DFT results

We ran PET-MAD-S 1.6 (machine-learned potential) on Cs2RbSbF6 (R3, #146) and found that its cell volume V (hexagonal axes) is 663.5 Å³ and its number of formula units Z is 3.
We ran r²SCAN on CsDySiS4 (P212121) and found that its cell volume V (Z = 4) is 759.6 Å³.
We ran r²SCAN on VTcSi4 (P6422, #181) and found that its cell volume V is 225.9 Å³ and its number of formula units Z is 3.
We ran GGA-PBEsol on MgAl2S4 (I-42m) and found that its cell volume V is 300.1 Å³ and its number of atoms in the cell is 14.
We ran r2SCAN+rVV10 on lanthanum silver oxysulfide (P4/nmm, #129) and found that its cell volume V (8 atoms) is 148.0 Å³.
When ZrTi2O3 (P-62m) is calculated with r²SCAN, the cell volume V (Z = 1) is 65.88 Å³.
When hcp copper is calculated with GGA-PBEsol, the cell volume V is 22.71 Å³ and the number of atoms in the cell is 2.
We ran GGA-PBEsol on Ca6Se3TeS2 (C2/m, #12) and found that its cell volume V (Z = 2) is 605.9 Å³ and its volume per atom is 25.25 Å³.
When Nb16AgAu (C2/m, #12) is calculated with PET-MAD-S 1.6 (machine-learned potential), the cell volume V (Z = 2) is 651.4 Å³ and the volume per atom is 18.09 Å³.
We ran optB86b-vdW on Ca3Cu2S2F4 (R-3m, #166) and found that its cell volume V (hexagonal axes, Z = 3) is 499.3 Å³.
When rock-salt silicon carbide (Fm-3m, #225) is calculated with GGA-PBE, the cell volume V (8 atoms) is 66.74 Å³.
We ran r²SCAN on CaPuN2 (R-3m, #166) and found that its cell volume V (hexagonal axes) is 181.4 Å³ and its number of formula units Z is 3.
When CrCo2 (Cm, #8) is calculated with MEAM (force field), the cell volume V (12 atoms) is 134.2 Å³.
We ran PET-MAD-S 1.6 (machine-learned potential) on MgAg2SnSe4 (I-4, #82) and found that its cell volume V (Z = 2) is 438.3 Å³ and its volume per atom is 27.39 Å³.
We ran r²SCAN on ScGa3Al2 (P-3m1, #164) and found that its cell volume V (24 atoms) is 402.5 Å³.
When RuFeTe4 (P2/m, #10) is calculated with MACE-MPA-0 (machine-learned potential), the cell volume V (Z = 1) is 134.8 Å³ and the volume per atom is 22.46 Å³.
When ZnIn2SnP4 (I-42m) is calculated with LDA, the cell volume V is 372.0 Å³ and the number of formula units Z is 2.
When zinc-blende InP (F-43m) is calculated with GGA-PBEsol, the cell volume V (8 atoms) is 203.1 Å³.
When V6MoRh (Cmmm, #65) is calculated with optPBE-vdW, the cell volume V is 219.8 Å³ and the number of formula units Z is 2.
When TlBi (Pm-3m) is calculated with PBEsol+SOC, the cell volume V (2 atoms) is 60.29 Å³.
We ran GGA-PBEsol on ordered In0.5Ga0.5P0.25Sb0.75 (Cm, #8) and found that its cell volume V (16 atoms) is 466.4 Å³.
We ran r²SCAN on ScAg4In (P6/mmm, #191) and found that its cell volume V is 115.4 Å³ and its number of atoms in the cell is 6.
When Al2WO6 (P-31m) is calculated with HSE06, the cell volume V (Z = 1) is 83.42 Å³.
When Ir4Pt5 (I4/mmm, #139) is calculated with PET-OMat-S (machine-learned potential), the cell volume V (Z = 2) is 271.7 Å³.